First-principles data

Al2InSb3 (#44); MACE-MPA-0 (machine-learned potential); conventional cell volume: 381.1 Å³; number of atoms in the cell: 12
SnAgAu2 (#123); OFR2; conventional cell volume (4 atoms): 75.56 Å³
Ni3Bi2Te2 (C2/m); r2SCAN meta-GGA; conventional cell volume: 292.5 Å³; number of formula units Z: 2
CaPdAu4 (Amm2); PET-OMat-S (machine-learned potential); conventional cell volume: 246.8 Å³; number of formula units Z: 2
GaIr (#14); PET-OMat-S (machine-learned potential); conventional cell volume: 117.0 Å³; number of formula units Z: 4; volume per atom: 14.62 Å³
SnSc3C (#221); DFT (PBEsol); conventional cell volume: 90.18 Å³; number of atoms in the cell: 5
Ru2TiGe (#123); MS2; conventional cell volume (Z = 1): 54.90 Å³; volume per atom: 13.72 Å³
Hg2Mg5ZnS4Se4 (Imm2); MACE-MPA-0 (machine-learned potential); conventional cell volume: 824.1 Å³; number of formula units Z: 2; volume per atom: 25.75 Å³
LiGeBiSe3 (#6); r2SCAN meta-GGA; conventional cell volume: 294.2 Å³; number of formula units Z: 2
La3ZnSn2 (Pnma); r2SCAN meta-GGA; conventional cell volume: 744.5 Å³; number of formula units Z: 4
Zn4HfSc3 (#123); vdW-DF3-opt1; conventional cell volume (Z = 1): 141.2 Å³
GaReZn4 (#216); DFT (PBEsol); conventional cell volume (24 atoms): 331.2 Å³
Al2Pt (P4/mmm); WC; conventional cell volume: 52.56 Å³; number of atoms in the cell: 3
ZrGe2SiO8 (Pmmm); rigid-ion Morse (force field); conventional cell volume: 120.0 Å³; number of formula units Z: 1
Sc3HfHgB7 (P-3); r2SCAN meta-GGA; conventional cell volume: 823.0 Å³; number of formula units Z: 6; volume per atom: 11.43 Å³
Mn2BaO5 (#166); r2SCAN+U; conventional cell volume (hexagonal axes, Z = 12): 1222 Å³
Sc8Mg48CuLi7O64 (#139); r2SCAN meta-GGA; conventional cell volume (256 atoms): 2404 Å³
AuZr4Ge (#124); PET-OMat-S (machine-learned potential); conventional cell volume: 249.6 Å³; number of atoms in the cell: 12
Ga2In3P4As (#119); r2SCAN meta-GGA; conventional cell volume: 478.5 Å³; number of formula units Z: 2
GaTl8 (#12); HSE06 hybrid DFT; conventional cell volume (18 atoms): 523.7 Å³
Sr4Te2BrCl3 (#8); r2SCAN+D3(BJ); conventional cell volume: 649.0 Å³; number of formula units Z: 2; volume per atom: 32.45 Å³
Y2PtAl3 (R-3m); r2SCAN meta-GGA; conventional cell volume (hexagonal axes): 347.2 Å³; number of atoms in the cell: 18
TlI (#11); optPBE-vdW; conventional cell volume: 167.5 Å³; number of formula units Z: 2
Ni3LiH5 (#63); r2SCAN meta-GGA; conventional cell volume (Z = 4): 231.5 Å³